- Ag3HBr4 (space group P2_1): r2SCAN+rVV10 cell volume V (16 atoms) 387.5 Å³
- Sc2InTlO4 (space group Cm): DFT-r2SCAN cell volume V (16 atoms) 279.0 Å³, volume per atom 17.44 Å³
- Zn2SSe (space group Pmn2_1): PET-MAD-S 1.6 (machine-learned potential) cell volume V 168.8 Å³, number of formula units Z 2
- Zn2Hg2STe2Se (space group Pm): r2SCAN+SOC cell volume V 222.7 Å³, number of formula units Z 1